Simulation summary

Q: What does HSE06 give for H$_{i}$ in Ba$_3$In$_2$P$_4$ (C2/c)?
A: The (+/-) CTL above the VBM is 0.80 eV and the (+/-) CTL below the CBM is 1.02 eV.

Q: What does r²SCAN+rVV10 give for K2Cu2Cl7 (P-1)?
A: The magnetization M is 0.00 μB per atom.